Calculated properties

Crystal, Space group, Functional, Remark, Result
Mn12Ge2SnSi, "Fm-3, #202", PBEsol, -, unit-cell volume 735.6 Å³; number of formula units Z 4
Hg-Cu compound HgCu4, "I4/m, #87", SG4, -, unit-cell volume (Z = 2) 131.7 Å³
Li-Co-Al compound LiCoAl2, "P4/mmm, #123", r²SCAN, -, unit-cell volume (Z = 1) 52.12 Å³; volume per atom 13.03 Å³
Ni15FeSi8O32, "C2/m, #12", r2SCAN+U, -, unit-cell volume 1051 Å³; number of formula units Z 2
sodium magnesium bismuth oxide (Na3Mg2BiO6), "C2/m, #12", r2SCAN-L, -, unit-cell volume (Z = 2) 275.2 Å³; volume per atom 11.47 Å³
Zr-Co compound Zr2Co, "I4/mcm, #140", PBEsol, -, unit-cell volume (Z = 4) 211.6 Å³; volume per atom 17.63 Å³
AuRuC2O6, R-3, PET-OMat-S (machine-learned potential), doubtful: it relaxed to a cell whose proportions differ from the given one's by over 8%, unit-cell volume (hexagonal axes) 343.4 Å³; number of atoms in the cell 30
cesium cadmium nickel fluoride (Cs2CdNiF6), "Fm-3m, #225", PBEsol, not the ground state, unit-cell volume 633.6 Å³; number of formula units Z 4; volume per atom 15.84 Å³
magnesium nickel oxide (MgNi2O3), "C2/c, #15", rigid-ion Morse (force field), not the ground state, unit-cell volume 223.2 Å³; number of formula units Z 4; volume per atom 9.301 Å³
Ti2N2S, Cmc21, PET-MAD-S 1.6 (machine-learned potential), -, unit-cell volume (20 atoms) 367.6 Å³; volume per atom 18.38 Å³
Ca2La2MgTi3O12, P1, r²SCAN, -, unit-cell volume (Z = 1) 234.8 Å³
orthorhombic CaCl2, "Pnnm, #58", "MACE-MPA-0 (a learned potential that was trained on PBE), at its own relaxed structure and not DFT's", in space group P4_2/mnm, unit-cell volume 175.5 Å³; number of formula units Z 2
Ba-Ca-Mg-Au compound BaCa2MgAu4, "R-3m, #166", r²SCAN, -, "unit-cell volume (hexagonal axes, 24 atoms) 613.0 Å³; volume per atom 25.54 Å³"
chromium chloride (CrCl2), "Pnnm, #58", r2SCAN+rVV10, -, unit-cell volume 132.8 Å³; number of formula units Z 2
Mn6Co6BP5, "P21/m, #11", r²SCAN, -, unit-cell volume 397.1 Å³; number of atoms in the cell 36
cadmium chloride (CdCl2), "P42/mnm, #136", WC, -, unit-cell volume 149.1 Å³; number of formula units Z 2